Calculated properties

Crystal, Space group, Theory, Band edge's slope at 300 K (valence edge at a fixed lattice) [meV/K], Band edge's zero point shift (valence edge at a fixed lattice) [meV], Band edge's shift at 300 K (valence edge at a fixed lattice) [meV]
beta-Sr₂SiO₄, #14, DFT (r2SCAN), 0.83, 389, 537
tetragonal CdCuAgSiS₄, #82, DFT (r2SCAN), 0.10, 42, 58